Simulation summary

At the LDA level, Cu₂GaAlTe₄ in I4̄ shows a unit cell volume (16 atoms) of 416.0 Å³.
At the GGA-PBEsol level, Mg4Bi2O in I4/mmm shows a unit cell volume (Z = 2) of 282.2 Å³.
At the r²SCAN level, PtRh2O4 in P-3m1 shows a unit cell volume (Z = 1) of 83.58 Å³.
According to PET-OMat-S (machine-learned potential), alpha-Ga2O3 in R-3c has a unit cell volume (hexagonal axes, Z = 6) of 303.0 Å³.
At the PBE+D3(BJ) level, SnZnO₂ in P4mm shows a unit cell volume (Z = 1) of 67.22 Å³ and a volume per atom of 16.81 Å³.
At the r²SCAN level, Y₂Cd₅O₈ in Immm shows a unit cell volume of 421.5 Å³ and a number of formula units Z of 2.
According to MACE-MPA-0 (machine-learned potential), Ba2OsAlS6 in Fm-3m has a unit cell volume (40 atoms) of 879.2 Å³.
According to SevenNet-l3i5 (machine-learned potential), MgZnGe₄O₁₀ in Amm2 has a unit cell volume of 356.1 Å³, a number of formula units Z of 2 and a volume per atom of 11.13 Å³.
At the r²SCAN+rVV10 level, Ti₂MoZr₆N₃ in C2/m shows a unit cell volume (24 atoms) of 401.5 Å³.
At the SevenNet-l3i5 (machine-learned potential) level, ZrNi3 in Pm-3m shows a unit cell volume of 52.60 Å³ and a number of atoms in the cell of 4.
At the GGA-PBEsol level, CrCoNi₂ in P4/mmm (remark: doubtful) shows a unit cell volume (4 atoms) of 42.15 Å³.
According to r²SCAN, Au₂SnSSe₂ in Cmc2₁ has a unit cell volume (24 atoms) of 718.7 Å³.
According to MACE-MPA-0 (machine-learned potential), LiLaP₂O₇ in I4̄m2 has a unit cell volume of 239.6 Å³ and a number of atoms in the cell of 22.
At the r²SCAN+rVV10 level, Pb₆Sb₂AsI₃ in C2/m shows a unit cell volume of 830.2 Å³, a number of atoms in the cell of 24 and a volume per atom of 34.59 Å³.
At the r²SCAN level, BeSnZnSe3 in P3m1 (remark: doubtful: it relaxed to a cell whose proportions differ from the given one's by over 8%) shows a unit cell volume (6 atoms) of 159.2 Å³.
According to PET-OMAD-S (machine-learned potential), YSc₄N₅ in C2/m has a unit cell volume (Z = 2) of 235.7 Å³.
At the GGA-PBE level, Na2CO3 in C2/m shows a unit cell volume (Z = 4) of 287.4 Å³.
At the r²SCAN level, MgHf5N6 in C2/m shows a unit cell volume of 273.1 Å³ and a number of atoms in the cell of 24.
According to GGA-PBEsol, Ta₂V₃Rh in R3̄m has a unit cell volume (hexagonal axes, 18 atoms) of 264.6 Å³ and a volume per atom of 14.70 Å³.
At the r²SCAN level, In2Ga2AlSb5 in R3m shows a unit cell volume (hexagonal axes) of 944.9 Å³ and a number of formula units Z of 3.
At the r²SCAN level, Tb₄Ir₇Ge₆ in Im3̄m shows a unit cell volume of 586.2 Å³ and a number of atoms in the cell of 34.
According to PET-MAD-S 1.6 (machine-learned potential), Ba₂TiSnO₆ in P4/mmm has a unit cell volume (Z = 1) of 134.5 Å³.
According to r²SCAN+D4, iridarsenite (iridium diarsenide) has a unit cell volume of 209.5 Å³ and a number of formula units Z of 4.
At the r²SCAN level, clausthalite (lead(II) selenide) shows a unit cell volume (8 atoms) of 234.3 Å³ and a volume per atom of 29.29 Å³.
According to LDA, Pb₄SSeTe₂ in R3̄m has a unit cell volume (hexagonal axes) of 690.0 Å³ and a number of atoms in the cell of 24.
At the GGA-PBEsol level, D022 zirconium trialuminide shows a unit cell volume (8 atoms) of 138.3 Å³.
At the r²SCAN level, ScHTe in P6̄m2 shows a unit cell volume (3 atoms) of 50.10 Å³ and a volume per atom of 16.70 Å³.
At the r²SCAN level, SnAlF₅ in Immm shows a unit cell volume of 207.3 Å³ and a number of formula units Z of 2.
According to r²SCAN, InN (indium(III) nitride) has a unit cell volume of 62.37 Å³ and a number of formula units Z of 2.
According to r²SCAN+rVV10, Sn₂TeO₇ in P1̄ has a unit cell volume (20 atoms) of 233.2 Å³.
At the HSEsol level, CaCd₁₅Zn₁₆Se₃₂ in I4̄m2 shows a unit cell volume (Z = 2) of 3222 Å³.
According to r²SCAN, Th₃Pt₃Sb₄ in I4̄3d has a unit cell volume (40 atoms) of 980.0 Å³ and a volume per atom of 24.50 Å³.